- CdHfF6 (P4/mmm), P4/mmm-ordered, unlike-pair fraction 67%: r2SCANh (remark: doubtful: it includes the strain energy of another functional's geometry) relative energy E_rel (reference: Fm-3m ordering) 65.29 meV/atom
- MgNi2Ga (Pm-3m): r²SCAN (remark: doubtful) relative energy E_rel (reference: Fm-3m ordering) 8.743 meV/atom